First-principles data

[PET-OMAD-S (machine-learned potential)] cubic CaBa₂SeO₆ (Fm-3m, #225): cell volume = 544.9 Å³, number of atoms in the cell = 40, volume per atom = 13.62 Å³
[r²SCAN+rVV10] trigonal Be₂LiCsAs₂ (P-3m1, #164): unit cell volume = 121.9 Å³, number of formula units Z = 1
[DFT (r2SCAN)] tetragonal NiLi₂Ge₂ (P4/mbm, #127): cell volume = 152.8 Å³, number of formula units Z = 2, volume per atom = 15.28 Å³
[DFT (r2SCAN)] cubic ZnBaLiKF₆ (F-43m, #216): unit cell volume = 520.8 Å³, number of formula units Z = 4, volume per atom = 13.02 Å³
[DFT (PBEsol)] orthorhombic IrRu₃ (Pmm2, #25): cell volume (4 atoms) = 53.96 Å³
[SOGGA11] orthorhombic Pd₂GeSb (Pmc2₁, #26): unit cell volume = 150.3 Å³, number of formula units Z = 2
[DFT (r2SCAN)] tetragonal Pd₂BaO₃ (I4₁/amd, #141): volume of the conventional unit cell (24 atoms) = 378.2 Å³, volume per atom = 15.76 Å³
[DFT (r2SCAN)] sulvanite-type copper tantalum selenide (P-43m, #215): volume of the conventional unit cell (Z = 1) = 182.0 Å³
[DFT (r2SCAN)] tetragonal PtMnO₄ (I4₁md, #109): volume of the conventional unit cell (Z = 4) = 240.7 Å³
[DFT (PBEsol)] monoclinic ordered ZnSe₀.₂₅Te₀.₇₅ (Cm, #8): unit cell volume = 424.6 Å³, number of atoms in the cell = 16
[SG4] cubic BaSnO3 (Pm-3m): cell volume (Z = 1) = 70.15 Å³
[r²SCANh] RbNb3O6(TeO3)2 (Pbcm): cell volume = 1053 Å³, number of atoms in the cell = 72, volume per atom = 14.63 Å³
[r²SCAN+D4] orthorhombic SiNCl (Pmmn, #59): cell volume = 95.94 Å³, number of atoms in the cell = 6
[DFT (r2SCAN)] tetragonal Sr₂Pd₄As₃Pb (P-4m2, #115): unit-cell volume (10 atoms) = 211.7 Å³, volume per atom = 21.17 Å³
[DFT (PBE)] L10 NiCu (remark: doubtful): conventional cell volume (2 atoms) = 22.71 Å³, volume per atom = 11.35 Å³
[MACE-MPA-0 (machine-learned potential)] orthorhombic Ga₆Co₅Mn (Immm, #71): unit-cell volume = 293.7 Å³, number of formula units Z = 2
[PET-OMAD-S (machine-learned potential)] orthorhombic ordered Hf₀.₂₅Ti₀.₇₅N (Cmmm, #65): unit-cell volume (16 atoms) = 157.8 Å³
[MACE-MPA-0 (machine-learned potential)] orthorhombic Al₄Ni₃Pt (Cmmm, #65): unit cell volume (16 atoms) = 202.9 Å³, volume per atom = 12.68 Å³
[vdW-DF2] tetragonal Zn₂CuZr₃ (P4mm, #99): conventional cell volume = 118.4 Å³, number of formula units Z = 1
[DFT (PBE)] In3AlGaN2As3 (Cm): cell volume V = 415.6 Å³, number of atoms in the cell = 20
[DFT (r2SCAN)] orthorhombic SnTiCuS₄ (Imma, #74): unit cell volume = 547.1 Å³, number of atoms in the cell = 28
[DFT (PBE)] rhombohedral tin carbide (SnC) (R-3m, #166): cell volume V (hexagonal axes) = 204.8 Å³, number of formula units Z = 6
[DFT (PBE)] tetragonal PbRhBa (P4/nmm, #129): unit cell volume (6 atoms) = 184.6 Å³
[r²SCAN+rVV10] trigonal MgErTlBr₆ (P-31c, #163): volume of the unit cell = 600.1 Å³, number of formula units Z = 2
[r²SCAN+D3(BJ)-ATM] RuCu3 (I4/mmm): unit-cell volume (8 atoms) = 96.27 Å³
[DFT (r2SCAN)] tetragonal NbRuMgO₆ (P4₂nm, #102): unit cell volume = 199.3 Å³, number of formula units Z = 2
[PET-MAD-S 1.6 (machine-learned potential)] orthorhombic Al₄YN₅ (Immm, #71): conventional cell volume = 193.4 Å³, number of atoms in the cell = 20
[hybrid DFT (HSE06)] rhombohedral RuScBiKO₆ (R3, #146): unit cell volume (hexagonal axes) = 390.9 Å³, number of atoms in the cell = 30
[MACE-MPA-0 (machine-learned potential)] tetragonal CoNiMo₂ (P4/mmm, #123): unit cell volume (Z = 1) = 52.41 Å³, volume per atom = 13.10 Å³
[SevenNet-0 (machine-learned potential)] tetragonal ZnMn₃F₈ (P-42m, #111): conventional cell volume (Z = 1) = 146.1 Å³
[DFT (PBEsol)] monoclinic Sn₂Li₂AgCsS₄ (Cm, #8): volume of the conventional unit cell (Z = 2) = 572.5 Å³
[PET-OMat-S (machine-learned potential)] tetragonal Rh₂ScYbTe₂ (P-4m2, #115): unit cell volume = 130.3 Å³, number of formula units Z = 1